Simulation summary

When C8H11N5O4 in P-1 is calculated with r²SCAN+rVV10, the energy above hull is 133 meV/atom, the cohesive energy is 4.81 eV/atom and the density is 1.63 g/cm³.
When C5H6O3 in P212121 is calculated with r²SCAN+rVV10, the energy above hull is 186 meV/atom, the cohesive energy is 4.86 eV/atom and the density is 1.57 g/cm³.
We ran r²SCAN+rVV10 on CaGeSe2 in Pmn21 and found that its energy above hull is 63 meV/atom, its cohesive energy is 4.15 eV/atom and its density is 4.58 g/cm³.
We ran r²SCAN+rVV10 on CsTmZnTe3 in Cmcm (remark: 4f levels left out) and found that its energy above hull is 0.0 meV/atom, its density is 5.95 g/cm³ and its formation energy with spin-orbit coupling is -1.280 eV/atom. When CsTmZnTe3 (Cmcm) is measured, the density is 5.955 g/cm³ (orthorhombic, 153 K, calculated from X-ray cell).
We ran r²SCAN+rVV10 on AgGaTe3 in C2/c and found that its energy above hull is 88 meV/atom, its cohesive energy is 2.90 eV/atom, its density is 6.53 g/cm³ and its formation energy with spin-orbit coupling is -0.147 eV/atom.
When TiGeSe3 in P-1 is calculated with r²SCAN+rVV10, the energy above hull is 72 meV/atom, the cohesive energy is 4.22 eV/atom and the density is 5.15 g/cm³.
We ran r²SCAN+rVV10 on SnSO4 in Pnma and found that its energy above hull is 54 meV/atom, its cohesive energy is 4.51 eV/atom, its density is 4.31 g/cm³ and its formation energy with spin-orbit coupling is -1.510 eV/atom. In the lab, it shows a density of 4.15 g/cm³ (experimental, not X-ray) and a formation enthalpy of -887 kJ/mol.
When NaAm3Ti2Sb2O14 in C2/m is calculated with r²SCAN, the energy above hull is 0.0 meV/atom, the cohesive energy is 5.59 eV/atom, the density is 7.91 g/cm³ and the formation energy with spin-orbit coupling is -2.778 eV/atom.